DFT results

compound; symmetry; case; functional; result
Ba3CrSb2O9; P-3m1, no. 164; -; r²SCAN+U; "ρλ product along the least favorable axis 73.8 ×10⁻¹⁶ Ω m²; spin polarization of the current 11 %"
α-NaAlO2; R-3m, no. 166; T = 600 K; DFT-r2SCAN; "a-axis phonon thermal conductivity κ_ph 13 W/m-K; lattice thermal conductivity along [010] 13 W/m-K; κ_L along c 6.0 W/m-K"
MgCd2ZnTe4; I-4; at 300 K; r²SCAN+rVV10; "phonon thermal conductivity 4.7 W/m-K; lattice thermal conductivity κ_l in the absence of isotopic disorder 4.8 W/m-K; κ_L at 100 nm grain size 2.0 W/m-K; lattice component of thermal diffusivity 3.8 mm²/s; isochoric heat capacity per unit volume 1.23 MJ/(m³ K); mode-heat-capacity-weighted average anharmonic linewidth as a percentage of frequency 1.5"
SrAg2S2; P-3m1; holes; HSE06 + SOC; "thermoelectric power at 900 K and a carrier density of 1e+18 cm⁻³ 766 μV K⁻¹; thermoelectric power at 900 K and a carrier density of 1e+19 cm⁻³ 568 μV K⁻¹; thermoelectric power at 900 K and a carrier density of 1e+20 cm⁻³ 371 μV K⁻¹; thermoelectric power at 900 K and a carrier density of 1e+21 cm⁻³ 183 μV K⁻¹"
BTe3O3F15; P63/m; -; r²SCAN+rVV10; "hull distance 3 meV per atom; cohesive energy per atom 3.77 eV per atom; density 3.99 g/cm³; formation enthalpy with spin-orbit coupling -2.142 eV per atom"
LaCdPS; R-3m, no. 166; -; DFT-PBEsol; incompressibility 66 GPa
Cu4Ni2Sn3Sb3 (copper nickel tin antimonide); R32, no. 155; +2% (11-20) biaxial strain; HISS; computed bandgap 0.00 eV
LiSi2B; P42/nmc; -; DFT-r2SCAN; incompressibility 109 GPa
chalcopyrite LiInTe2; -; +0.8% (110) biaxial strain; DFT-PBEsol; "lowest ω_opt(Γ) (< 0 if imaginary) 39.21 cm⁻¹; average ε_∞ 7.348; long-wavelength index of refraction (isotropic average) 2.711"
Ag3Mn3VS8 (silver manganese vanadium sulfide); R-3m, no. 166; +1.5% (0001) biaxial strain; DFT-PBEsol; total magnetic moment per atom 0.81 μB/atom
SrMg2Ga2N4 (strontium magnesium gallium nitride); Cm, no. 8; T = 300 K; DFT-r2SCAN; "phonon thermal conductivity 8.9 W/m-K; lattice thermal conductivity κ_l in the absence of isotopic disorder 9.0 W/m-K; κ_L at 100 nm grain size 5.6 W/m-K; lattice component of thermal diffusivity 3.6 mm²/s; isochoric heat capacity per unit volume 2.46 MJ/(m³ K); mode-heat-capacity-weighted average anharmonic linewidth as a percentage of frequency 1.2"
Rb3AgNi2F9; C2/m; -; DFT-HSE06; computed bandgap 1.95 eV